| compound | symmetry | functional | result | experiment |
|---|---|---|---|---|
| Nb4CuGaC2 | P-6m2 | r2SCAN | hull distance 107 meV per atom; cohesive energy 6.40 eV per atom; N(E_F) 0.42 per eV per atom; unenhanced Sommerfeld coefficient γ 7.92 mJ/(mol K²); theoretical density 7.74 g/cm^3 | - |
| tetragonal ordered Hf0.25Ti0.75Mn | P4/mmm | r2SCAN | hull distance 55 meV per atom; cohesive energy 4.24 eV per atom; N(E_F) 1.22 per eV per atom; unenhanced Sommerfeld coefficient γ 5.78 mJ/(mol K²); theoretical density 7.23 g/cm^3; ΔE_f with SOC -0.083 eV per atom | - |
| tetragonal Ti2SiAs3 | P-4m2 | r2SCAN | hull distance 77 meV per atom; cohesive energy 4.45 eV per atom; N(E_F) 0.29 per eV per atom; unenhanced Sommerfeld coefficient γ 4.14 mJ/(mol K²); theoretical density 5.98 g/cm^3 | - |
| monoclinic Ti2Cr4Ga3C3 | C2/c | r2SCAN | hull distance 6 meV per atom; cohesive energy 4.95 eV per atom; N(E_F) 0.40 per eV per atom; unenhanced Sommerfeld coefficient γ 11.3 mJ/(mol K²); theoretical density 6.33 g/cm^3 | - |
| Ba2In2Sn2P | C2/m | r2SCAN | hull distance 98 meV per atom; cohesive energy 3.32 eV per atom; N(E_F) 0.22 per eV per atom; unenhanced Sommerfeld coefficient γ 3.57 mJ/(mol K²); theoretical density 5.71 g/cm^3; ΔE_f with SOC -0.636 eV per atom | - |
| orthorhombic Y6MgAl5 | Cmmm | r2SCAN | hull distance 18 meV per atom; cohesive energy 4.11 eV per atom; N(E_F) 0.36 per eV per atom; unenhanced Sommerfeld coefficient γ 10.3 mJ/(mol K²); theoretical density 4.01 g/cm^3 | - |
| rhombohedral CaPt2Zn | R-3m | r2SCAN | hull distance 0.0 meV per atom; cohesive energy 4.65 eV per atom; N(E_F) 0.33 per eV per atom; unenhanced Sommerfeld coefficient γ 3.08 mJ/(mol K²); theoretical density 11.47 g/cm^3; ΔE_f with SOC -0.891 eV per atom | - |
| monoclinic AgGeSeS2 | C2/m | r2SCAN+rVV10 | hull distance 86 meV per atom; cohesive energy 3.42 eV per atom; N(E_F) 0.48 per eV per atom; unenhanced Sommerfeld coefficient γ 5.70 mJ/(mol K²); theoretical density 4.65 g/cm^3 | - |
| orthorhombic LaRhGa2Si | Imm2 | r2SCAN | hull distance 98 meV per atom; cohesive energy 4.71 eV per atom; N(E_F) 0.43 per eV per atom; unenhanced Sommerfeld coefficient γ 5.00 mJ/(mol K²); theoretical density 7.31 g/cm^3 | - |
| Fe2Co4GaSi | R-3m | r2SCAN | hull distance 0.0 meV per atom; cohesive energy 4.82 eV per atom; N(E_F) 0.16 per eV per atom; unenhanced Sommerfeld coefficient γ 3.04 mJ/(mol K²); theoretical density 8.28 g/cm^3 | - |
| 2H-niobium ditelluride (NbTe2) | - | r2SCAN+rVV10 | hull distance 0.0 meV per atom; cohesive energy 4.47 eV per atom; N(E_F) 0.47 per eV per atom; unenhanced Sommerfeld coefficient γ 3.33 mJ/(mol K²); theoretical density 7.02 g/cm^3; ΔE_f with SOC -0.538 eV per atom | NbTe2 (C2/m): Sommerfeld coefficient = 3 mJ/(mol K²), density = 7.6 g/cm³ |
| W4Mn3 | P6/mmm | r2SCAN | hull distance 141 meV per atom; cohesive energy 5.80 eV per atom; N(E_F) 0.59 per eV per atom; unenhanced Sommerfeld coefficient γ 9.66 mJ/(mol K²); theoretical density 14.99 g/cm^3; ΔE_f with SOC 0.148 eV per atom | - |
| tetragonal Sr2MgAg4Ge3 | P-4m2 | r2SCAN | hull distance 104 meV per atom; cohesive energy 3.15 eV per atom; N(E_F) 0.44 per eV per atom; unenhanced Sommerfeld coefficient γ 10.4 mJ/(mol K²); theoretical density 6.37 g/cm^3 | - |
| tetragonal Ti2Zn3 | I4/mmm | r2SCAN | hull distance 34 meV per atom; cohesive energy 3.00 eV per atom; N(E_F) 0.37 per eV per atom; unenhanced Sommerfeld coefficient γ 4.35 mJ/(mol K²); theoretical density 6.45 g/cm^3 | - |
| tetragonal CePd2Ga2 | P4/nmm | r2SCAN | hull distance 7 meV per atom; cohesive energy 4.39 eV per atom; N(E_F) 0.73 per eV per atom; unenhanced Sommerfeld coefficient γ 8.65 mJ/(mol K²); theoretical density 8.49 g/cm^3 | - |
| rhombohedral U2PS | R-3m | r2SCAN | hull distance 0.0 meV per atom; cohesive energy 5.90 eV per atom; N(E_F) 0.64 per eV per atom; unenhanced Sommerfeld coefficient γ 6.04 mJ/(mol K²); theoretical density 9.95 g/cm^3; ΔE_f with SOC -1.583 eV per atom | - |